Calculated properties

Q: What does PET-OMat-S (machine-learned potential) give for tetragonal Na$_{2}$CdSnS$_{4}$ (space group I-4)?
A: The unit cell volume (Z = 2) is 444.0 Å³.

Q: What does rev-vdW-DF2 give for monoclinic In$_{2}$Al$_{2}$Se$_{3}$Te (space group Pm)?
A: The cell volume (8 atoms) is 230.3 Å³.

Q: What does DFT-r2SCAN give for ZnAuF6 (space group P21/c)?
A: The unit cell volume is 214.9 Å³ and the number of atoms in the cell is 16.

Q: What does DFT (LDA) give for CdCl2-type NiCl$_{2}$?
A: The volume of the unit cell (hexagonal axes) is 162.3 Å³ and the number of atoms in the cell is 9.

Q: What does DFT-PBEsol give for KPN2 (space group Fd-3m)?
A: The conventional cell volume (Z = 8) is 414.0 Å³.

Task: estimate the DFT-r2SCAN result for rhombohedral In$_{7}$NAs$_{6}$ (space group R3m).
Answer: unit-cell volume (hexagonal axes, 42 atoms) 1116 Å³

Q: What does DFT (LDA) give for orthorhombic BaMgSi (space group Pnma)?
A: The cell volume V is 310.6 Å³ and the number of atoms in the cell is 12.

Q: What does PET-MAD-S 1.6 (machine-learned potential) give for LaYRhGe (space group Amm2)?
A: The unit cell volume (8 atoms) is 190.2 Å³.

Q: What does DFT-PBEsol give for RbNaLiAs (space group R3m)?
A: The volume of the unit cell (hexagonal axes) is 357.4 Å³ and the number of formula units Z is 3.

Q: What does DFT-HSE06 give for monoclinic MgAgAlTe$_{3}$ (space group Cm)?
A: The cell volume V (12 atoms) is 382.5 Å³.

Task: estimate the DFT (LDA) result for trigonal HfPt$_{3}$S$_{8}$ (space group P-3m1) (remark: doubtful: it relaxed to a cell whose proportions differ from the given one's by over 8%).
Answer: conventional cell volume 215.3 Å³ and number of atoms in the cell 12

Task: estimate the DFT-PBE result for MgZnO2 (space group R-3m).
Answer: cell volume (hexagonal axes) 118.7 Å³ and number of formula units Z 3

Task: estimate the optB88-vdW result for tetragonal Ni$_{3}$InAl$_{2}$ (space group P4/mmm).
Answer: unit-cell volume (Z = 1) 79.45 Å³

Q: What does r2SCAN+rVV10 give for tetragonal CsNaMg$_{2}$Bi$_{2}$ (space group P4mm)?
A: The volume of the unit cell is 213.1 Å³ and the number of atoms in the cell is 6.

Q: What does DFT-PBEsol give for hexagonal Ni$_{6}$Ge$_{2}$Si (space group P-62m)?
A: The unit cell volume is 101.6 Å³ and the number of atoms in the cell is 9.

Q: What does r2SCAN+rVV10 give for SrSm2S2F4 (space group I4/mmm)?
A: The unit cell volume is 298.6 Å³ and the number of formula units Z is 2.

Task: estimate the DFT (LDA) result for CsKNO8I (space group I-4m2).
Answer: volume of the unit cell (Z = 2) 408.0 Å³ and volume per atom 17.00 Å³

Q: What does MACE-MPA-0 (machine-learned potential) give for PtSeTe (space group P3m1)?
A: The conventional cell volume is 71.64 Å³ and the number of atoms in the cell is 3.

Q: What does vdW-DF3-opt1 give for tetragonal WPtCu (space group I4mm)?
A: The cell volume is 84.22 Å³, the number of formula units Z is 2 and the volume per atom is 14.04 Å³.

Task: estimate the r2SCAN+rVV10 result for ferroelectric LiTaO3 (space group R3c).
Answer: unit cell volume (hexagonal axes, Z = 6) 312.0 Å³ and volume per atom 10.40 Å³

Q: What does DFT-PBEsol give for hexagonal La$_{2}$PdNiSb$_{2}$ (space group P-6m2)?
A: The unit cell volume is 142.7 Å³ and the number of atoms in the cell is 6.

Task: estimate the DFT-r2SCAN result for CsNpF8 (space group P4/nmm).
Answer: unit cell volume (Z = 2) 342.2 Å³

Q: What does DFT-r2SCAN give for tetragonal Li$_{4}$SeO$_{5}$ (space group I4/m)?
A: The cell volume V is 168.8 Å³ and the number of formula units Z is 2.

Q: What does PET-OMat-S (machine-learned potential) give for monoclinic CuHg$_{2}$GaTeS$_{3}$ (space group Cm)?
A: The volume of the conventional unit cell (16 atoms) is 399.4 Å³.